crystal, method, remark, result
amorphous HfO2 with a La metal gate, r2SCAN with HSE06 band edges, a learned potential made the glass; doubtful, p-SBH 4.65 eV
amorphous ZrO2 with a Sr3Ni metal gate, r2SCAN with HSE06 band edges, a learned potential made the glass; doubtful, p-SBH 4.373 eV
GaN with an amorphous Ga0.9Al0.1O1.5 overlayer, r2SCAN with hybrid band edges, a learned potential made the glass, VBO (barrier for holes) 1.072 eV
crystalline WN on amorphous HfO2, r2SCAN with HSE06 band edges, a learned potential made the glass; doubtful, p-SBH 4.102 eV
GaN with an amorphous Mg0.5Ta0.5O1.07N0.46 overlayer, r2SCAN with hybrid band edges, a learned potential made the glass, VBO (barrier for holes) 0.168 eV
GaN with an amorphous Ba2Ta2O7 overlayer, r2SCAN with hybrid band edges, a learned potential made the glass, VBO (barrier for holes) 1.17 eV
"amorphous HfO2 with a crystalline NbTiC2 metal gate, with 4.5 interfacial O atoms per nm²", r2SCAN with HSE06 band edges, a learned potential made the glass; doubtful, p-SBH 4.123 eV
GaN with an amorphous P0.6Ta0.4O2.5 overlayer, r2SCAN with hybrid band edges, a learned potential made the glass, VBO (barrier for holes) 1.127 eV
monolayer BiOBr on Ru(0001), r2SCAN+rVV10 with HSE06 band edges, "this method failed a lab check: a barrier's change between two contacts, against spectra", p-SBH 3.605 eV
"amorphous ZrO2 with a crystalline Rh metal gate, with 4.5 interfacial O atoms per nm²", r2SCAN with HSE06 band edges, a learned potential made the glass; doubtful, p-SBH 2.643 eV
"amorphous Al2O3 with a crystalline Ta metal gate, with 2 interfacial O atoms per nm²", r2SCAN with HSE06 band edges, a learned potential made the glass; doubtful, p-SBH 4.174 eV
4H-SiC with an amorphous Ta0.8Al0.2O2.3 overlayer, r2SCAN with hybrid band edges, a learned potential made the glass, VBO (barrier for holes) 2.28 eV
"amorphous Al2O3 with a crystalline RuV metal gate, with 2 interfacial O atoms per nm²", r2SCAN with HSE06 band edges, a learned potential made the glass; doubtful, p-SBH 3.976 eV
orthorhombic Pd2B(110)/rhombohedral Bi2Se3(0001) contact, r2SCAN+rVV10 with HSE06 band edges, this method failed a lab check: a barrier's change between two metals on one substrate, p-SBH 1.14 eV
"amorphous HfSiO4 with a crystalline Cu3Ir metal gate, with 2 interfacial O atoms per nm²", r2SCAN with HSE06 band edges, a learned potential made the glass; doubtful, p-SBH 3.231 eV
amorphous Si0.6La0.4O1.8 on 4H-SiC, r2SCAN with hybrid band edges, a learned potential made the glass, VBO (barrier for holes) 1.972 eV
amorphous HfO2 with a Cd3Hf metal gate, r2SCAN with HSE06 band edges, a learned potential made the glass; doubtful, p-SBH 4.263 eV
AlCu on amorphous ZrO2, r2SCAN with HSE06 band edges, a learned potential made the glass; doubtful, p-SBH 4.212 eV
"amorphous Al2O3 with a largely disordered NbNi metal gate, with 4.5 interfacial O atoms per nm²", r2SCAN with HSE06 band edges, a learned potential made the glass; doubtful, p-SBH 4.143 eV
"amorphous Al2O3 with a crystalline Rh metal gate, with 7 interfacial O atoms per nm²", r2SCAN with HSE06 band edges, a learned potential made the glass; doubtful, p-SBH 2.134 eV
Pd3Ag on amorphous SiO2, r2SCAN with HSE06 band edges, a learned potential made the glass; doubtful, p-SBH 4.641 eV
amorphous P0.7Ti0.3O2.35 on 4H-SiC, r2SCAN with hybrid band edges, a learned potential made the glass, VBO (barrier for holes) 1.405 eV
amorphous ZrO2 with a crystalline Cr3Au metal gate, r2SCAN with HSE06 band edges, a learned potential made the glass; doubtful, p-SBH 3.763 eV
amorphous Al2O3 with a largely disordered Zr3Pt metal gate, r2SCAN with HSE06 band edges, a learned potential made the glass; doubtful, p-SBH 4.872 eV
Ba3Ir on amorphous Al2O3, r2SCAN with HSE06 band edges, a learned potential made the glass; doubtful, p-SBH 5.092 eV
"amorphous Al2O3 with a largely disordered Zr3Ni metal gate, with 4.5 interfacial O atoms per nm²", r2SCAN with HSE06 band edges, a learned potential made the glass; doubtful, p-SBH 4.868 eV
amorphous Hf0.7Si0.3O2 on 4H-SiC, r2SCAN with hybrid band edges, a learned potential made the glass, VBO (barrier for holes) 2.458 eV
GaN with an amorphous Ga0.6Nb0.4O1.9 overlayer, r2SCAN with hybrid band edges, a learned potential made the glass, VBO (barrier for holes) 1.338 eV
I4/mcm Cr5B3(112) on R-3m Bi2GeTe4(0001), r2SCAN+rVV10 with HSE06 band edges, this method failed a lab check: a barrier's change between two metals on one substrate, p-SBH 0.430 eV
amorphous HfSiO4 with an Al3Zr metal gate, r2SCAN with HSE06 band edges, a learned potential made the glass; doubtful, p-SBH 4.937 eV
orthorhombic NiGe(001)/rhombohedral Bi2Se3(0001) contact, r2SCAN+rVV10 with HSE06 band edges, this method failed a lab check: a barrier's change between two metals on one substrate, p-SBH 1.13 eV
amorphous Al2O3 with a Ta3Mn metal gate, r2SCAN with HSE06 band edges, a learned potential made the glass; doubtful, p-SBH 4.381 eV